trigonal ordered Ge0.5Si0.5O2 (space group P3121, trigonal), temperature: 300 by r2SCAN → c-axis phonon thermal conductivity κph at T = 300 K (Boltzmann transport equation, r²SCAN meta-GGA) 9.23 W/mK
monoclinic ordered Mg0.4Hg0.2Zn0.4Se (space group C2, monoclinic), temperature: 300 by r2SCAN+rVV10 → c-axis phonon thermal conductivity κph at T = 300 K (Boltzmann transport equation, r²SCAN meta-GGA) 2.27 W/mK
Mg2HgTe3 (space group Imm2), temperature: 300 by r2SCAN+rVV10 → c-axis phonon thermal conductivity κph at T = 300 K (Boltzmann transport equation, r²SCAN meta-GGA) 1.50 W/mK